Computed values

## tetragonal barium trisulfide (space group P-42_1m), point defect Br_S, site 4e, (x, y, z) = (0.18, 0.68, 0.48), μ limit with the lowest defect E_form
r²SCAN+rVV10 with HSE06 band edges results
formation energy with Fermi level in mid gap: 1.18 eV

## In3GaO6 (space group R-3), interstitial H, in the growth that favours it most
r²SCAN with HSE06 band edges results
formation energy with Fermi level in mid gap: -0.22 eV

## rhombohedral sodium metathioborate (space group R-3c), point defect B_S, site 18e, (x, y, z) = (0.88, 0, 0.25), μ limit with the lowest defect E_form
r²SCAN with HSE06 band edges results
formation energy with Fermi level in mid gap: 2.77 eV

## MgZn2(AsO4)2 (space group P21/c), Li on Zn's site, in the growth that favours it most
r²SCAN with HSE06 band edges results
remark: further charges may be stable
formation energy with Fermi level in mid gap: 0.86 eV

## half-Heusler HfCoSb, point defect As_Sb, growth conditions giving the lowest defect formation energy
r²SCAN with HSE06 band edges results
formation energy with Fermi level in mid gap: 0.20 eV

## Li3TlTiS4 (space group P-43m), S vacancy, in the growth that favours it most
r²SCAN+rVV10 with HSE06 band edges results
remark: further charges may be stable
formation energy with Fermi level in mid gap: 2.29 eV

## 2H-tungsten diselenide, point defect Zn_i, growth conditions giving the lowest defect formation energy
r²SCAN+rVV10 with HSE06 band edges results
remark: further charges may be stable
formation energy with Fermi level in mid gap: 2.84 eV

## zinc-blende magnesium sulfide, point defect V_S, growth conditions giving the lowest defect formation energy
r²SCAN with HSE06 band edges results
formation energy with Fermi level in mid gap: 1.33 eV

## tetragonal Cu2MgGeTe4 (space group I-42m), point defect Sb_Ge, growth conditions giving the lowest defect formation energy
r²SCAN+rVV10 with HSE06 band edges results
formation energy with Fermi level in mid gap: 0.96 eV

## orthorhombic Ta2Pt3Se8 (space group Pbam), point defect Br_Se, 4h site at (0.07, 0.37, 0.5), under the most favorable growth conditions for the defect
r²SCAN with HSE06 band edges results
remark: further charges may be stable
formation energy with Fermi level in mid gap: 0.97 eV

## orthorhombic iridium disulfide (space group Pnma), point defect V_Ir, 4c site at fractional coordinates (0.3, 0.25, 0.06), growth optimized for forming this defect
r²SCAN with HSE06 band edges results
remark: further charges may be stable
formation energy with Fermi level in mid gap: 1.30 eV

## Mg2SeS (space group R-3m), Se vacancy, in the growth that favours it most
r²SCAN with HSE06 band edges results
remark: further charges may be stable
formation energy with Fermi level in mid gap: 0.21 eV

## chalcopyrite zinc germanium phosphide, point defect P_Ge, growth conditions giving the lowest defect formation energy
r²SCAN with HSE06 band edges results
formation energy with Fermi level in mid gap: 0.85 eV

## rhombohedral Ba3Lu4O9 (space group R3), point defect F_O, Wyckoff position 9b at (0.0, 0.54, 0.58), most favourable chemical potential limit for the defect
r²SCAN with HSE06 band edges results
remark: further charges may be stable
formation energy with Fermi level in mid gap: -0.77 eV

## monoclinic CsKZrS3 (space group C2/c), point defect Cr_Zr, growth conditions giving the lowest defect formation energy
r²SCAN+rVV10 with HSE06 band edges results
remark: further charges may be stable
formation energy with Fermi level in mid gap: 0.62 eV

## rhombohedral Sr3MgPtO6 (space group R-3c), point defect O_i, growth conditions giving the lowest defect formation energy
r²SCAN with HSE06 band edges results
remark: further charges may be stable
formation energy with Fermi level in mid gap: 2.29 eV